First-principles data

With r2SCAN+rVV10, we obtain for InN (0001)A/hexagonal CdS (10-10) a work of separation per unit area of 1.21 J m-2 and a smallest cross-interface atomic separation of 2.19 Å.
With r2SCAN+rVV10, we obtain for Ti5Si3 (10-10)/MgTi2O5 (001) (remark: this method failed a lab check: work of separation) a work of separation per unit area of 2.83 J m-2.
Calculations on CoAl(110) on Mo2C(111) (ζ-Fe2N structure) with r2SCAN+rVV10 yield an interface separation energy of 3.30 J m-2, a W_adh (upper limit 2 × metal surface energy) of 3.30 J m-2, a Young–Dupré contact angle of 77 ° and an interface distance d_int of 1.70 Å.
Calculations on InGaP2 (100) [zincblende (110)]/hexagonal Si3N4 (10-10) with r2SCAN+rVV10 yield a work of separation per unit area of 1.71 J m-2, a smallest cross-interface atomic separation of 1.88 Å and an interface dipole potential of -1.21 eV.
With r2SCAN+rVV10, we obtain for Fm-3m TiC(100) on R-3m Ca2PI(10-14) (remark: this method failed a lab check: work of separation) a work of separation per unit area of 0.937 J m-2.
Calculations on Ni2Si (001)/AuI (001) with r2SCAN+rVV10 (remark: this method failed a lab check: work of separation) yield a work of separation per unit area of 0.61 J m-2.
With r2SCAN+rVV10, we obtain for GaP (111)B/SnSe2 (0001) a work of separation per unit area of 0.454 J m-2 and a smallest cross-interface atomic separation of 2.41 Å.
Calculations on AgLaOS (001)/NiO (100) with r2SCAN+rVV10 yield a work of separation per unit area of 0.993 J m-2, a smallest cross-interface atomic separation of 2.37 Å and an interface dipole potential of 0.263 eV.
With r2SCAN+rVV10, we obtain for cubic NbN (100)/Zn2SnO4 (001) [spinel (100)] (remark: this method failed a lab check: work of separation) a work of separation per unit area of 2.53 J m-2.
With r2SCAN+rVV10, we obtain for Nb2AlC (0001)/Cu2ZnGeS4 (001) (remark: this method failed a lab check: work of separation) a work of separation per unit area of 3.21 J m-2.
Calculations on Hf5Te4 (110)/La2O2S (0001) with r2SCAN+rVV10 (remark: this method failed a lab check: work of separation) yield a work of separation per unit area of 1.07 J m-2.
With r2SCAN+rVV10, we obtain for In (001)/NdPt2 (111), fit 4 a work of separation per unit area of 2.58 J m-2, a smallest cross-interface atomic separation of 2.68 Å and a contact potential difference Φ(film) − Φ(substrate) of 0.138 eV.
Calculations on CaCO3 (0001)/BAs (110) with r2SCAN+rVV10 yield a work of separation per unit area of 0.92 J m-2, a smallest cross-interface atomic separation of 1.50 Å and an interface dipole potential of -1.66 eV.
Calculations on Mg3Sb2 (0001)/Ge (111) with r2SCAN+rVV10 yield a work of separation per unit area of 1.22 J m-2, a smallest cross-interface atomic separation of 2.66 Å and an interface dipole potential of -0.999 eV.
With r2SCAN+rVV10, we obtain for ErSb (100)/orthorhombic perovskite BaTiO3 (100) (remark: this method failed a lab check: work of separation) a work of separation per unit area of 1.10 J m-2.
With r2SCAN+rVV10, we obtain for SmRh (100)/Y2Si2O7 (110) (remark: this method failed a lab check: work of separation) a work of separation per unit area of 1.43 J m-2.